Simulation summary

TlPrHg2Te4 (space group P3m1) / r2SCAN+rVV10 / conventional cell volume 284.7 Å³ / number of atoms in the cell 8
rock-salt CaSe (space group Fm-3m) / PBE+D3 / conventional cell volume 206.2 Å³ / number of atoms in the cell 8 / volume per atom 25.78 Å³
Na2NiCuAs2 (space group P-6m2) / AM05 / conventional cell volume 119.8 Å³ / number of atoms in the cell 6
rhombohedral GeBiTe3 (space group R-3) / HSE06+D3(BJ) / conventional cell volume (hexagonal axes) 937.3 Å³ / number of formula units Z 6 / volume per atom 31.24 Å³
orthorhombic Tl2YBiS4 (space group Imma) / PET-OMAD-S (machine-learned potential) / conventional cell volume (32 atoms) 793.5 Å³
orthorhombic Pb2Zr2N3F3 (space group Pmmm) / GGA-PBE / conventional cell volume 154.2 Å³ / number of atoms in the cell 10 / volume per atom 15.42 Å³
monoclinic Gd2HfN3 (space group C2/m) / r²SCAN / conventional cell volume 332.2 Å³ / number of formula units Z 4 / volume per atom 13.84 Å³
tetragonal Zn2SiSe4 (space group I-4) / r²SCAN / conventional cell volume 326.1 Å³ / number of atoms in the cell 14 / volume per atom 23.29 Å³
trigonal Sc2AlN3 (space group P-3m1) / GGA-PBEsol / conventional cell volume 61.16 Å³ / number of formula units Z 1
V6RhAs (space group Pm-3) / r²SCAN / conventional cell volume 106.3 Å³ / number of formula units Z 1
tetragonal SrCuSi (space group P4/nmm) / r²SCAN / conventional cell volume (Z = 2) 129.9 Å³
tetragonal YTi2Ge2 (space group I4/mmm) / HSE / conventional cell volume (Z = 2) 191.2 Å³
bcc selenium(VI) fluoride / r2SCAN+rVV10 / conventional cell volume 211.0 Å³ / number of formula units Z 2 / volume per atom 15.07 Å³
MgLaScO4 (space group I4mm) / GGA-PBE / conventional cell volume 176.2 Å³ / number of atoms in the cell 14 / volume per atom 12.58 Å³
tetragonal Nb2TaMo2 (space group I4/mmm) / PET-OMat-S (machine-learned potential) / conventional cell volume (10 atoms) 172.0 Å³
gallium monophosphide (GaP) / RPBE / conventional cell volume (8 atoms) 174.6 Å³
tetragonal Ni4CuSn5 (space group P4/m) / SevenNet-0 (machine-learned potential) / conventional cell volume (10 atoms) 169.9 Å³ / volume per atom 16.99 Å³
monoclinic GeBiSbTe4 (space group C2/m) / GGA-PBEsol / conventional cell volume (28 atoms) 828.9 Å³ / volume per atom 29.60 Å³
NaC (space group Fm-3m) / DFT-LDA / conventional cell volume (8 atoms) 119.5 Å³
rhombohedral PdAu (space group R-3m) / r²SCAN / conventional cell volume (hexagonal axes) 97.49 Å³ / number of atoms in the cell 6 / volume per atom 16.25 Å³
Y2TeSe (space group P4mm) / HSE / conventional cell volume 106.1 Å³ / number of formula units Z 1 / volume per atom 26.54 Å³
MgAl2SiN4 (space group I-42m) / HSE / conventional cell volume 167.4 Å³ / number of formula units Z 2
triclinic CsGaBr3 (space group P-1) / GGA-PBEsol / conventional cell volume (Z = 2) 385.8 Å³
cubic samarium zirconate (Sm2Zr2O7) (space group Fd-3m) / r²SCAN / conventional cell volume 1198 Å³ / number of atoms in the cell 88
L10 AuCu (space group P4/mmm) / EAM (force field) / conventional cell volume 28.85 Å³ / number of formula units Z 1
tetragonal Co5Al2Te3 (space group P4/nmm) / r2SCAN+rVV10 / conventional cell volume 355.8 Å³ / number of atoms in the cell 20
SrGaSiH (space group P3m1) / r2SCAN+rVV10 / conventional cell volume (Z = 1) 73.92 Å³ / volume per atom 18.48 Å³
NaBaHgSb (space group F-43m) / PET-OMat-S+D3(BJ) (machine-learned potential) / conventional cell volume (16 atoms) 504.0 Å³
Ti2Ni (space group I4/mmm) / HSE / conventional cell volume (6 atoms) 86.30 Å³
trigonal Ga4NAs2P (space group P3m1) / r²SCAN / conventional cell volume (Z = 1) 153.3 Å³
orthorhombic YHf2ZrN4 (space group Imma) / r²SCAN / conventional cell volume (32 atoms) 394.9 Å³
HfZr2Zn3 (space group P4/mmm) / r²SCAN / conventional cell volume (Z = 1) 108.6 Å³